{"formula": "Co1 Pd2 Pt1", "sg": "P-6m2, hexagonal", "xc": "DFT-r2SCAN", "volume of the conventional unit cell (Z = 1) [Å³]": 56.88}
{"formula": "Ge2 Ni6 Si1", "sg": "P-6, hexagonal", "xc": "DFT-HSE06", "remark": "doubtful: it relaxed to a cell whose proportions differ from the given one's by over 8%", "volume of the conventional unit cell (9 atoms) [Å³]": 103.2, "volume per atom [Å³]": 11.47}